Calculations on alpha-quartz silica with MACE-MPA-0 (machine-learned potential) yield a unit cell volume (Z = 3) of 120.4 Å³ and a volume per atom of 13.37 Å³.
Calculations on Sb2Ga2O4SeS (I4mm) with HSE06 yield a unit cell volume (20 atoms) of 318.4 Å³.
With MACE-MPA-0 (machine-learned potential), we obtain for Ru3Pd3Ge2Si (Amm2) (remark: doubtful: it relaxed to a cell whose proportions differ from the given one's by over 8%) a unit cell volume (Z = 2) of 260.4 Å³ and a volume per atom of 14.47 Å³.
Calculations on In2AlGaZn2O8 (R3m) with MACE-MPA-0+D3(BJ) (machine-learned potential) yield a unit cell volume (hexagonal axes) of 491.6 Å³ and a number of formula units Z of 3.
With r²SCAN+rVV10, we obtain for TlSrF5 (C2/c) a unit cell volume of 369.0 Å³ and a number of formula units Z of 4.
Calculations on TlCoBiCl6 (P312) with PET-OMat-S (machine-learned potential) yield a unit cell volume of 283.5 Å³, a number of atoms in the cell of 9 and a volume per atom of 31.50 Å³.
With r²SCAN+D3(BJ), we obtain for TeS (C2) a unit cell volume of 348.2 Å³ and a number of atoms in the cell of 12.
Calculations on In6As5Sb (P-4m2) with PBEsol yield a unit cell volume (Z = 1) of 350.7 Å³.
Calculations on rhombohedral sodium azide with r2SCAN yield a unit cell volume (hexagonal axes) of 172.1 Å³ and a number of formula units Z of 3.
With r2SCAN, we obtain for α-gallium nitride a unit cell volume (Z = 2) of 45.48 Å³ and a volume per atom of 11.37 Å³.
With r2SCAN, we obtain for Hf3ZrSn4S16 (P2/m) a unit cell volume of 566.0 Å³ and a number of formula units Z of 1.
Calculations on HfTiN (Cmmm) with PBEsol yield a unit cell volume of 162.5 Å³, a number of atoms in the cell of 12 and a volume per atom of 13.54 Å³.